Q: What does r²SCAN+rVV10 give for trigonal Cl4 Mo3 Se4 [P3m1]?
A: The cell volume (Z = 1) is 239.2 Å³ and the volume per atom is 21.75 Å³.

Task: estimate the DFT (PBEsol) result for monoclinic Al2 As1 Ga4 Sb5 [C2].
Answer: cell volume 663.5 Å³ and number of formula units Z 2

Q: What does DFT (PBEsol) give for rhombohedral Bi1 Cd2 O6 Sc1 [R3]?
A: The cell volume (hexagonal axes) is 389.2 Å³, the number of atoms in the cell is 30 and the volume per atom is 12.97 Å³.

Q: What does DFT (PBEsol) give for triclinic Bi1 Br5 Cd1 Cl1 Rb1 [P1]?
A: The cell volume is 331.6 Å³ and the number of atoms in the cell is 9.

Q: What does DFT (r2SCAN) give for tetragonal La1 Os2 Si2 [I4/mmm]?
A: The cell volume (Z = 2) is 182.0 Å³ and the volume per atom is 18.20 Å³.

Q: What does SevenNet-l3i5 (machine-learned potential) give for tetragonal As1 Ca1 Na1 O4 [I4̄]?
A: The cell volume is 252.2 Å³, the number of atoms in the cell is 14 and the volume per atom is 18.01 Å³.

Task: estimate the r²SCAN+rVV10 result for CsSrCuBr4 [P21/m].
Answer: cell volume (14 atoms) 448.4 Å³ and volume per atom 32.03 Å³

Q: What does rev-vdW-DF2 give for trigonal As1 Sb4 Se7 [P3̄m1]?
A: The cell volume is 316.0 Å³ and the number of formula units Z is 1.

Q: What does DFT (PBE) give for BaFeF4 [Cmc21]?
A: The cell volume is 379.7 Å³ and the number of atoms in the cell is 24.

Q: What does DFT (r2SCAN) give for orthorhombic Ca1 O9 P3 [C222₁]?
A: The cell volume is 696.3 Å³, the number of atoms in the cell is 52 and the volume per atom is 13.39 Å³.

Task: estimate the DFT (PBEsol) result for MgSe2 [C2/c].
Answer: cell volume 289.7 Å³ and number of atoms in the cell 12

Task: estimate the HSEsol+SOC result for hexagonal B4 Ca1 Zr1 [P6/mmm].
Answer: cell volume (Z = 1) 65.79 Å³

Q: What does PET-OMAD-S (machine-learned potential) give for monoclinic ordered Sn₁.₅Si₁.₅N₄ [Pm]?
A: The cell volume is 185.1 Å³, the number of atoms in the cell is 14 and the volume per atom is 13.22 Å³.

Task: estimate the DFT (r2SCAN) result for orthorhombic O2 Pb1 [Pbca].
Answer: cell volume 319.7 Å³ and number of formula units Z 8

Task: estimate the LAK result for rock-salt LiF.
Answer: cell volume 63.76 Å³ and number of formula units Z 4

Q: What does r²SCAN+U+rVV10 give for orthorhombic O1 V1 [Pmmn]?
A: The cell volume (Z = 2) is 39.64 Å³ and the volume per atom is 9.910 Å³.

Task: estimate the PBE+U result for tetragonal Fe2 O4 Ti1 [I4₁/amd].
Answer: cell volume 321.7 Å³ and number of formula units Z 4

Q: What does DFT (r2SCAN) give for PbFCl-type BaFBr?
A: The cell volume is 152.6 Å³, the number of formula units Z is 2 and the volume per atom is 25.43 Å³.

Task: estimate the MACE-MPA-0 (machine-learned potential) result for tetragonal Au1 Co1 In2 Ni2 [P4̄m2] (remark: not the ground state).
Answer: cell volume 96.51 Å³ and number of formula units Z 1

Task: estimate the DFT (LDA) result for trigonal Au2 Cu2 Sr1 Y1 [P3̄m1].
Answer: cell volume (Z = 1) 122.9 Å³ and volume per atom 20.48 Å³

Task: estimate the DFT (LDA) result for monoclinic Al2 In1 N1 P2 [Cm].
Answer: cell volume 210.0 Å³ and number of atoms in the cell 12

Q: What does PBE+D3(BJ) give for Sc2F3Br3 [R3]?
A: The cell volume (hexagonal axes, Z = 3) is 555.0 Å³.

Task: estimate the r²SCAN+rVV10 result for K2CdGeS4 [I-42m].
Answer: cell volume 382.7 Å³ and number of atoms in the cell 16

Q: What does DFT (r2SCAN) give for tetragonal Ga1 Sb2 Ti5 [I4/mcm]?
A: The cell volume (32 atoms) is 563.5 Å³.

Task: estimate the DFT (r2SCAN) result for HfTi3Ta4Si4 [Amm2].
Answer: cell volume (24 atoms) 405.0 Å³

Q: What does PBE+D3(BJ) give for Sb2SSeTe [R3m]?
A: The cell volume (hexagonal axes) is 402.3 Å³ and the number of atoms in the cell is 15.

Q: What does DFT (LDA) give for RbMgSb [P4/nmm]?
A: The cell volume (6 atoms) is 191.1 Å³ and the volume per atom is 31.85 Å³.

Q: What does hybrid DFT (HSE06) give for monoclinic Ag1 Cu2 P7 Sn1 [P2₁]?
A: The cell volume (Z = 2) is 408.8 Å³.

Q: What does PBE+D3(BJ) give for trigonal Ga2 Si1 Te1 [P3m1]?
A: The cell volume is 103.3 Å³, the number of atoms in the cell is 4 and the volume per atom is 25.83 Å³.

Q: What does hybrid DFT (HSE06) give for orthorhombic Si2 Y1 [Fddd]?
A: The cell volume (24 atoms) is 456.9 Å³.

Task: estimate the r²SCAN+rVV10 result for In2BiSe [P-3m1].
Answer: cell volume 269.8 Å³, number of formula units Z 2 and volume per atom 33.73 Å³

Task: estimate the r²SCAN+rVV10 result for NiCr2Se2S2 [C2/m].
Answer: cell volume 244.3 Å³ and number of atoms in the cell 14